Simulation summary

Task: estimate the r²SCAN result for a (101)-oriented surface of TiZr3O8 in I-42m (terminated by O over Zr).
Answer: mean surface energy 1.49 J/m², filled surface states above valence top 0.13 eV, empty surface states below conduction bottom 0.22 eV and mean tensile surface stress averaged over directions 1.4 N/m

Task: estimate the r²SCAN result for a (10-11)-oriented surface of Ti3GaN2 in P6_3/mmc (terminated by Ga (out of GaN) over Ti, Ti, N (out of GaN), Ti, N, GaN and Ti and, on the other side, terminated by Ti over N, Ga (out of GaN), Ti, Ti, Ti, N (out of GaN) and N).
Answer: mean surface energy 1.89 J/m² and mean tensile surface stress averaged over directions 2.5 N/m